With r2SCAN meta-GGA, we obtain for monoclinic calcium rhodium fluoride CaRhF₆ (space group C2/m) a magnetic moment of 0.00 μB/formula unit.
Calculations on cubic platinum pernitride (space group Pa-3) with r2SCAN meta-GGA yield a total magnetic moment of 0.00 μB/formula unit.
Calculations on hexagonal potassium cadmium zinc antimonide K₃Cd₂ZnSb₃ (space group P-62m) with r2SCAN+rVV10 yield a net moment of 0.00 μB/formula unit.
With r2SCAN+U+rVV10, we obtain for AuCrO2 (space group R-3m) a total magnetic moment of 0.00 μB per formula unit.
Calculations on Pb2CoZnS4 (space group P4/mmm) with GGA-PBEsol (remark: doubtful; another spin order may be lower) yield a magnetic moment of 1.58 μB/formula unit.
Calculations on tetragonal thallium mercury tin telluride Tl₂HgSnTe₄ (space group I-42m) with r2SCAN meta-GGA yield a magnetic moment per formula unit of 0.00 μB.
Calculations on tetragonal Fe₄Co₂PdNi intermetallic (space group P4mm) with r2SCAN meta-GGA (remark: another spin order may be lower) yield a net moment per formula unit of 16.57 μB.
Calculations on tetragonal MnCo₅Pd₂ intermetallic (space group I4/mmm) with HSE06 hybrid DFT (remark: another spin order may be lower) yield a magnetic moment of 14.75 μB per formula unit.
Calculations on tetragonal barium iron niobate (space group P4/mmm) with PW91 (remark: other calculations of this phase find no net moment) yield a magnetic moment of 4.18 μB/formula unit.
With r2SCAN meta-GGA, we obtain for tetragonal Ta₃Ga₂ intermetallic (space group P4/mbm) a total magnetic moment per formula unit of 0.00 μB.
With r2SCAN meta-GGA, we obtain for La3Re2O9 (space group P-1) a total spin moment of 0.00 μB/formula unit.
With HSEsol, we obtain for monoclinic barium lead selenide BaPbSe₂ (space group C2/c) a total spin moment per formula unit of 0.00 μB.
With vdW-DF2, we obtain for triclinic iron tungsten chloride FeWCl₇ (space group P1) (remark: another spin order may be lower) a magnetic moment per formula unit of 3.00 μB.
Calculations on γ-GaSe (space group R3m) with r2SCAN+D4 yield a total magnetic moment of 0.00 μB per formula unit.
Calculations on MnNi3 (space group I4/mmm) with GGA-PBEsol yield a magnetic moment per formula unit of 4.42 μB.
Calculations on monoclinic Mg₁₇GaAl₁₁ intermetallic (space group Cm) with r2SCAN meta-GGA yield a total spin moment of 0.00 μB/formula unit.
Calculations on ScFe2VO6 (space group Cmc21) with PBE+U yield a net magnetic moment of 0.00 μB per formula unit.
Calculations on Zn16SbS15 (space group I-43m) with r2SCAN meta-GGA yield a net moment per formula unit of 0.99 μB.
With HSE06 hybrid DFT, we obtain for hexagonal Cs₂SnGe₃O₉ (space group P6₃/m) a magnetic moment of 0.00 μB per formula unit.
With GGA-PBEsol, we obtain for ScOsSi (space group P-62m) a total magnetic moment of 0.00 μB/formula unit.
Calculations on Ti2SbTe2 (space group R-3m) with GGA-PBE yield a net magnetic moment of 0.00 μB/formula unit.
With r2SCAN+rVV10, we obtain for monoclinic strontium thiocyanate (space group C2/c) a total magnetic moment per formula unit of 0.00 μB.
Calculations on Sc2ZrTi2C4 (space group C2/m) with r2SCAN meta-GGA (remark: the magnetic order is undecided) yield a magnetic moment of 0.77 μB per formula unit.
Calculations on orthorhombic rhenium titanium molybdenum telluride ReTiMo₂Te₈ (space group Pmm2) with HSE06 hybrid DFT (remark: doubtful: the cells may be in different spin or electronic states, so their differences needn't come from the stated change) yield a net moment per formula unit of 0.33 μB.
With r2SCAN+U, we obtain for orthorhombic iron(II) selenate (space group Cmcm) a total spin moment of 0.00 μB/formula unit.
Calculations on tetragonal W₅Cu₂Al₁₃ intermetallic (space group I4/m) with r2SCAN meta-GGA yield a magnetic moment of 0.00 μB per formula unit.
Calculations on hexagonal niobium manganese germanide Nb₂Mn₃Ge (space group P6₃/mmc) with GGA-PBEsol (remark: other calculations of this phase find no net moment) yield a total spin moment per formula unit of 2.73 μB.
With r2SCAN meta-GGA, we obtain for orthorhombic Rb₂ZnSi₂O₆ (space group C222₁) a magnetic moment per formula unit of 0.00 μB.
With TASK, we obtain for rock-salt neptunium monoselenide (remark: another spin order may be lower) a total spin moment of 4.69 μB/formula unit.
Calculations on NiAs-type platinum monobismuthide with r2SCAN meta-GGA yield a magnetic moment per formula unit of 0.00 μB.
Calculations on orthorhombic Co₃Cu₃Sn₂ intermetallic (space group Pmmm) with GGA-PBEsol (remark: another spin order may be lower) yield a total magnetic moment per formula unit of 1.11 Bohr magnetons.
Calculations on rhombohedral bismuth mercury titanium oxide Bi₂HgTiO₆ (space group R3) with HSE06 hybrid DFT yield a magnetic moment per formula unit of 0.00 μB.